At the r²SCAN level, monoclinic copper manganese sulfide Cu6Mn2S5 (space group Cc) shows a magnetic moment of 0.0 μ_B/atom.

According to r²SCAN, trigonal CrLaTeO6 (space group P-31c) has a magnetic moment of 0.0 μ_B/atom.